compound; space group; case; theory; remark; result; experiment
Ca2AlPN4; P21/m; -; HSE06; -; magnetic moment 0.00 μ_B/atom; -
ScTiSnN; P-6m2; -; SevenNet-0 (machine-learned potential); -; B0 142 GPa; -
Fe2Co2Cu5Au3; Cm; biaxial ε∥ = -0.5%, (001) plane; MACE-MPA-0 (machine-learned potential); -; "E_strained − E_unstrained 0.309 meV atom⁻¹; average in-plane stress (tensile positive) -0.745 GPa"; -
Na2SnAs2Se6; P-3; -; r2SCAN+rVV10; -; "ΔE_hull 4 meV atom⁻¹; cohesive energy per atom 3.13 eV/atom; mass per unit volume 4.68 g/cm³; E_form (SOC) -0.582 eV/atom"; -
Ag2GeTeO6; P-31c; at 600 K; r2SCAN; -; "κ_lat 1.3 W m⁻¹ K⁻¹; lattice thermal conductivity κ_pure of isotopically pure material 1.3 W m⁻¹ K⁻¹; phonon thermal conductivity κph in grains of size 100 nm 1.3 W m⁻¹ K⁻¹; thermal diffusivity of the lattice 0.45 mm²/s; volumetric heat capacity at constant volume 2.99 MJ/(m³ K); heat-capacity-weighted mean anharmonic linewidth relative to frequency (%) 7.0"; -
La2Au2Al; P4/mbm; -; optB88-vdW; -; average DOS within approximately ±0.2 eV of the Fermi level 0.735 states/eV per atom; -
Zn3MnFe8O16; P-4m2; -; r2SCAN+U; -; "thermal-conductivity-weighted median phonon mean free path Λ50 at 300 K (Boltzmann transport, r2SCAN with Hubbard U) 167.7 nm; four-phonon contribution to the total scattering rate of heat-carrying phonons at 300 K (BTE, r2SCAN+U) 5.0 %"; -
ZnMnScS4(001) slab; Imma; top layer Zn, then 2 S; r2SCAN; -; WF 5.62 eV; -
Os4Sb4TeS3; P1; -; HSE06; -; formation energy from the elements -0.32 eV/atom; -
PbSnS2; P-1; Ga_Sn center, 1 out of 8; HSE06; doubtful: the cells may differ in a second way, such as a distortion that only some of them made, so their differences needn't come from the stated change; calculated largest energy gap near the Fermi level 0.284 eV; undoped PbSnS2 (Pnma): optical gap = 1.05 eV
NaLaCoWO6; P2_1; -; r2SCAN+U and HSE06; -; "max. longitudinal piezo coefficient e 0.74 C m⁻²; largest longitudinal piezoelectric charge coefficient 3.8 pC/N; largest piezoelectric shear constant d 5.5 pC/N; magnitude of the hydrostatic piezoelectric coefficient dh 3.7 pC/N; largest longitudinal open-circuit electric field per unit uniaxial stress 21.1 mV m/N; maximum piezoelectric coupling k² for the thickness mode 1.3 %"; -
V4Co5; I4/mmm; -; r2SCAN; -; "electric field gradient (EFG) Vzz at vanadium nuclei -0.72 ×10²¹ V/m²; electric field gradient asymmetry η at the vanadium nucleus 0.29; size of the V NMR quadrupolar coupling CQ 0.901 MHz; highest ν_NQR(V) 0.191 MHz"; -